{"formula": "In2AlPSb2", "sg": "I-4m2", "xc": "DFT (PBEsol)", "calculated Eg^dir [eV]": 0.200}
{"formula": "Ga1 H1 Si1 Sr1", "sg": "P3m1, trigonal", "xc": "HSE06@PBE", "calculated Eg^dir [eV]": 1.741}